DFT results

With r²SCAN, we obtain for LaIrAl3 in #107 a states at the Fermi level per eV per atom of its element (La 5d) of 0.79, a states at the Fermi level per eV per atom of its element (La 4f) of 0.093, a states at the Fermi level per eV per atom of its element (Ir 5d) of 0.52 and a states at the Fermi level per eV per atom of its element (Al 3p) of 0.37.